Within r²SCAN, SrCu$_{2}$O$_{3}$ [Cmmm] is found to have a longest O–X distance (X = first-shell neighbor) of 1.967 Å.

CH$_{7}$N$_{7}$O$_{4}$ [Pc] (-3% biaxial strain in the (001) plane) was studied in r²SCAN+D3(BJ), where its longest O–X distance (X = first-shell neighbor) equals 1.247 Å.